Formula  Space group  Method  Result
Mg3GeSe4  I-42m  r2SCAN+rVV10  unit-cell volume (Z = 2) 436.7 Å³
SrPd₅In₇  #44  r2SCAN  unit-cell volume (Z = 2) 525.7 Å³; volume per atom 20.22 Å³
NaPtPO4  I4/mcm  WC  unit-cell volume (28 atoms) 400.1 Å³
hcp palladium  -  SevenNet-0 (machine-learned potential)  unit-cell volume 30.94 Å³; number of atoms in the cell 2; volume per atom 15.47 Å³
Sc4NO3  Pm-3m  SevenNet-0 (machine-learned potential)  unit-cell volume 90.34 Å³; number of formula units Z 1
HfZrPd₄In₂  #187  r2SCAN  unit-cell volume 147.6 Å³; number of formula units Z 1
PdSiSe  #29  r2SCAN  unit-cell volume (Z = 4) 214.4 Å³
Ti5NiSb3  P63/mcm  r2SCAN  unit-cell volume (Z = 2) 312.1 Å³; volume per atom 17.34 Å³
Ir₂PdNiSi₂Ge₂  #6  MACE-MPA-0 (machine-learned potential)  unit-cell volume (8 atoms) 118.3 Å³; volume per atom 14.78 Å³
ZrSnO₄  #119  r2SCAN  unit-cell volume (Z = 2) 169.5 Å³
GeSi₂N₄  #6  GFN1-xTB (tight binding)  unit-cell volume (Z = 2) 165.4 Å³
Au₄In₃Sb  #69  MACE-MPA-0 (machine-learned potential)  unit-cell volume (32 atoms) 763.3 Å³